DFT results

crystal; symmetry; functional; remark; formation energy from the elements [eV per atom]
Ta₂W; Cmcm; r2SCAN; -; -0.08
SrCu₄As₂; R-3m; PBEsol; -; -0.36
Mg₃Sc₄Cu; P4/mmm; optB88-vdW; doubtful: it includes the strain energy of another functional's geometry; -0.09
Mg₂GeTe₄; I-42m; r2SCAN; -; -0.59